- Fe₆Ge₂Si in P6̄2m: HSE06 density of states N(E) averaged over approximately EF ± 0.2 eV 0.351 states/eV per atom, spin polarization near the Fermi level -30.81 %, maximum local spin moment 3.135 Bohr magnetons
- ScTiSnN in P-6m2: rSCAN volume 15.5 Å³ per atom